r²SCAN with HSE06 band edges predicts that N incorporated on the O sublattice in Sc₄In₂O₉ in P3̄c1 (Wyckoff position 6f (0.31, 0, 0.25), growth conditions most favorable for the defect) (remark: further charges may be stable) has a formation energy with the Fermi level at midgap of 2.76 eV.
r²SCAN with HSE06 band edges gives a Zn-on-vanadium antisite defect in α-Zn₂V₂O₇ in C2/c (in the growth environment that most promotes this defect) (remark: further charges may be stable) a formation energy with the Fermi level at midgap of 4.63 eV.
r²SCAN+rVV10 with HSE06 band edges gives the H interstitial in WMoSe₂S₂ in P6̄m2 (in the growth environment that most promotes this defect) a formation energy with the Fermi level at midgap of 1.47 eV.
r²SCAN with HSE06 band edges gives the H interstitial in α-SrAl₂O₄ (in the growth environment that most promotes this defect) a formation energy with the Fermi level at midgap of 1.00 eV.
r²SCAN with HSE06 band edges predicts that Cl incorporated on the S sublattice in β-BaCu₄S₃ (Wyckoff site 8f, x = 0, y = 0.35, z = 0.55, optimal growth conditions for forming this defect) (remark: further charges may be stable; The perfect crystal gains by a distortion that a defect or a carrier set off in another calculation, so it is probably unstable at 0 K, and these numbers are for the undistorted form) has a formation energy with the Fermi level at midgap of 1.20 eV.
r²SCAN with HSE06 band edges predicts that Pb incorporated on the Bi sublattice in beta-AgBiSe₂ (in the growth environment that most promotes this defect) has a formation energy with the Fermi level at midgap of -0.02 eV.
r²SCAN+rVV10 with HSE06 band edges predicts that the H interstitial in B1 BaSe (in the growth environment that most promotes this defect) has a formation energy with the Fermi level at midgap of 1.71 eV.
r²SCAN+rVV10 with HSE06 band edges predicts that Br on Se's site in zinc-blende MgSe in F-43m (in the growth that favours it most) has a formation energy with the Fermi level at midgap of -0.27 eV.